Crystal  Space group  System  Theory  Remark  Result
ordered Cd0.75Zn0.25Se0.5Te0.5  Pm  neutral Cd-site vacancy (site 3 of 3), periodic cell with 32 atoms  HSE  doubtful: a hybrid seldom loses a moment, so this one has probably kept a false state from its start  theoretical largest energy gap near the Fermi level 1.238 eV; total spin magnetic moment of the cell 0.000 μ_B; highest spin magnetic moment among all atomic sites 0.000 μ_B
ordered Hg0.375Zn0.625S  Pm  neutral S-site vacancy (site 2 of 8), periodic cell with 32 atoms  HSE  -  theoretical largest energy gap near the Fermi level 1.970 eV; theoretical energy of the lowest unoccupied state relative to the highest occupied state 1.970 eV
Al4As4GaN  Cm  Be substitutional on Al (site 1 of 4), 8.33% Be doping  HSE  -  theoretical largest energy gap near the Fermi level 0.856 eV; theoretical energy of the lowest unoccupied state relative to the highest occupied state 0.000 eV
Mn2O7Sr3  I4/mmm  neutral Mn-site vacancy, periodic cell with 48 atoms  HSE  not the ground state  theoretical largest energy gap near the Fermi level 0.456 eV; theoretical energy of the lowest unoccupied state relative to the highest occupied state 0.295 eV; total spin magnetic moment of the cell 17 μ_B; highest spin magnetic moment among all atomic sites 2.671 μ_B
pyrochlore Lu2O7Ti2  -  -  DD-PBE0  -  theoretical largest energy gap near the Fermi level 4.413 eV; theoretical energy of the lowest unoccupied state relative to the highest occupied state 4.413 eV
Na2NiO4Sn  P2/m  -  r2SCANh  -  theoretical largest energy gap near the Fermi level 2.935 eV; theoretical energy of the lowest unoccupied state relative to the highest occupied state 2.935 eV; highest spin magnetic moment among all atomic sites 1.698 μ_B
AsFeO4  Pmn2_1  Sn substitutional on Fe, 1/4 substitution  r²SCAN  not the ground state  theoretical largest energy gap near the Fermi level 1.281 eV; theoretical energy of the lowest unoccupied state relative to the highest occupied state 0.000 eV
Ba3Au2Zn2As4  P-3m1  -  PBEsol0  -  theoretical largest energy gap near the Fermi level 0.674 eV; theoretical energy of the lowest unoccupied state relative to the highest occupied state 0.674 eV